Simulation summary

Ga4Ir5Y2 (space group Fmmm) was studied in DFT (r2SCAN), where its colour CIELAB (L*) equals 78, its colour CIELAB (a*) equals 2, its colour CIELAB (b*) equals 2 and its colour CIELAB (C*) equals 3.

melt-quenched amorphous Te79Ag21 was studied in r2SCAN+rVV10 (remark: a learned potential made the glass; this method failed its lab check; its conductivities tend to be low), where its Allen-Feldman thermal conductivity (100 K) equals 0.166 W/(m K), its Allen-Feldman thermal conductivity (150 K) equals 0.173 W/(m K), its Allen-Feldman thermal conductivity (200 K) equals 0.175 W/(m K), its Allen-Feldman thermal conductivity (250 K) equals 0.176 W/(m K), its Allen-Feldman thermal conductivity (400 K) equals 0.177 W/(m K) and its Allen-Feldman thermal conductivity (500 K) equals 0.178 W/(m K).

The N 1s XPS peak of C8H8CuN6O4 (space group P2_1/c) was studied in hybrid DFT (HSE06), where its binding energy from the valence band top equals 397.66 eV.

Within hybrid DFT (HSE06), SrLa2Mn2O7 (space group I4/mmm) is found to have a computed band gap of 0.00 eV.

Within DFT (r2SCAN), La2RuSrY (space group P4/mmm) is found to have a mean Bader charge (Sr) of 0.92 e, a mean Bader charge (La) of 0.59 e, a mean Bader charge (Y) of 0.48 e and a mean Bader charge (Ru) of -2.48 e.

Ag9In2Sn (space group P4/mmm) was studied in DFT (r2SCAN), where its colour CIELAB (L*) equals 92, its colour CIELAB (a*) equals 2, its colour CIELAB (b*) equals 13 and its colour CIELAB (C*) equals 13.

Within DFT (r2SCAN), AuRhZn2 (space group P4/mmm) is found to have a computed band gap with spin-orbit coupling of 0.00 eV.

CrLa2MgO6 (space group C2/m) was studied in r2SCAN+U, where its density equals 6.34 g/cm³.

A Li vacancy in Li2Mg2O3 (space group R-3m) was studied in the study of a defect (r2SCAN, against HSE06's band edges, with one trapped carrier's self-interaction removed), where its defect's formation energy in mid-gap, under the growth that favours it equals -0.74 eV.

CrMnO8Sb2 (space group Cmmm) was studied in r2SCAN+U, where its shear modulus equals 95.9 GPa, its Young's modulus equals 248 GPa, its Poisson ratio equals 0.29, its density equals 6.00 g/cm³, its hydrostatic bulk modulus equals 190 GPa and its universal anisotropy index equals 1.9.

A S vacancy in BeS4Zn3 (space group I-42m) was studied in r2SCAN with HSE06 band edges (remark: further charges may be stable), where its transition level above valence band (+2/0) equals 1.54 eV, its transition level below conduction band (+2/0) equals 2.46 eV, its transition level above valence band (0/-2) equals 3.38 eV and its transition level below conduction band (0/-2) equals 0.62 eV.

Ag5Li3 (space group P4/mmm) ((110) in-plane biaxial strain of -0.5%) was studied in DFT (r2SCAN), where its lattice constant a equals 2.897 Å, its lattice constant c equals 16.65 Å, its density equals 6.660 g/cm³, its mean distance to the nearest neighbour equals 2.819 Å, its shortest distance from Ag to its first shell of neighbours equals 2.745 Å and its longest distance from Ag to its first shell of neighbours equals 2.918 Å.

Within DFT (r2SCAN), Ba2PPt5 (space group I4mm) is found to have an absorption of a small sphere in water (400 to 700 nm) of 15 μm²/μm³ and an absorption of a small sphere in water (700 to 1350 nm) of 5.8 μm²/μm³.

BaClHS (space group P6_3mc) was studied in DFT (PBEsol), where its static permittivity equals 8.3.

NPdV2 (space group R-3m) was studied in DFT (PBEsol), where its lowest optical phonon at the zone centre (negative if imaginary) equals 76.62 cm⁻¹, its resistivity from phonons at 300 K (in the basal plane) equals 17.08 μΩ cm, its resistivity from phonons at 300 K (along c) equals 36.16 μΩ cm, its electron-phonon coupling constant λ equals 0.553 and its electrons' mean free path at 300 K equals 3.842 nm.

Au8PtZn2 (space group C2/m) was studied in DFT (r2SCAN), where its energy of formation equals -0.09 eV/atom.

Within DFT (r2SCAN), BeLaNPd (space group P4/nmm) is found to have a states at the Fermi level per eV per atom of its element (La 5d) of 0.39, a states at the Fermi level per eV per atom of its element (La 4f) of 0.046, a states at the Fermi level per eV per atom of its element (Pd 4d) of 0.11 and a states at the Fermi level per eV per atom of its element (N 2p) of 0.060.

GeSc2Se2 (space group P4/nmm) (spin-orbit: if heavy) was studied in DFT (r2SCAN), where its resistivity at 300 K of a square wire 8 nm wide in r2SCAN, with any correction for spin-orbit coupling equals 39.4 μΩ cm.

NaLiHgO2 (space group P3m1) was studied in r2SCAN shifted to the HSE06 gap, where its computed onset above band gap equals 0.01 eV, its onset of direct absorption at 10 per μm equals 2.11 eV, its direct absorption at 589 nm equals 10 per μm and its efficiency of an ideal solar cell 0.5 μm thick by direct absorption equals 32.5 %.

AsKZn (space group P6_3/mmc) was studied in DFT (r2SCAN), where its shear modulus equals 26 GPa and its Young's modulus equals 64 GPa.

Within r2SCAN+U and HSE06, CaZn2MnF8 (space group I-4) is found to have a highest polar longitudinal frequency of 523 cm-1.

Co2Ge2Lu (space group I4/mmm) was studied in DFT (r2SCAN), where its plasma frequency equals 3.23 eV, its rms Fermi velocity equals 4.24 ×10⁵ m/s and its resistivity times mean free path equals 21.0 ×10⁻¹⁶ Ω m².

SeTe2Ti3 (space group C2/m) was studied in DFT-LDA, where its density of states within about 0.4 eV of the Fermi level equals 0.784 states/eV per atom.

half-Heusler BiLaPd was studied in vdW-DF-cx, where its elastic constant C33 equals 140 GPa, its elastic constant C44 equals 30.2 GPa and its elastic constant C66 equals 30.2 GPa.